Simulation summary

Q: What does TASK give for AlCdAsSe (space group Pca21)?
A: The computed Eg,dir^TASK − Eg,fund^TASK is 0.00 eV.